| Formula | Symmetry | Case | Theory | Remark | Result |
|---|---|---|---|---|---|
| FePd2Ag | R3m | - | r2SCAN | - | E_f -0.07 eV/atom |
| GdUH2I4 | P-6m2 | absolute temperature 600 K | r2SCAN+rVV10 | - | κph 2.4 W/(m K); isotopically pure lattice thermal conductivity 2.4 W/(m K); κL at 100 nm grain size 1.8 W/(m K); phononic thermal diffusivity 1.7 mm²/s; isochoric heat capacity per unit volume 1.38 MJ/(m³ K); heat-capacity-weighted anharmonic phonon linewidth as a percentage of frequency 5.5 |
| LuB3O6 | Pca21 | - | r2SCAN | - | E_f -2.90 eV/atom |
| Ti2GaGe3 | Amm2 | - | r2SCAN | metallic, and in good metals electrons carry most of the heat | κe (Wiedemann–Franz, 300 K) 33 W/(m K); bulk modulus divided by modulus of rigidity 1.38; speed of sound (longitudinal) 5.92 km/s; S-wave velocity VS 3.60 km/s; average sound velocity 3.97 km/s; ΘD 471 K; glass limit of κ_lat 1.2 W/(m K) |
| Y5GaSi2 | I4/mcm | - | r2SCAN | - | slope of ln(magnetic moment) vs. ln(volume) 1.16; bulk modulus (K) 63.2 GPa |
| Fr2K2Br3Cl | Pm | - | HSE06 | - | energy relative to the composition-weighted average of FrKCl2 and FrKBr2 in their R-3m forms 3.139 meV/atom |
| MoWO6 | P4/n | - | HSE06 | - | E_f -1.98 eV/atom |
| ScZr2Ir2 | Cmcm | - | r2SCAN | - | net magnetic moment μ 0.06 μB/atom |
| TaAu | P4/nmm | - | optB88-vdW | - | lowest zone-center optical phonon frequency (negative if imaginary) 41.28 cm-1 |
| witherite (BaCO3) | Pnma | F on O's site, site 8d at 0.08 0.04 0.82 | r2SCAN with HSE06 band edges | - | unpaired electron count at charge +1 0.00; unpaired electron count at charge 0 1; unpaired electron count at charge -1 0.00 |
| CaThH4 | P4/mmm | - | r2SCAN | - | density of states at the Fermi energy 0.24 per eV per atom |
| Sc2Sn2O7 | Fd-3m | - | rigid-ion Morse (force field) | - | volume 12.2 A^3/atom |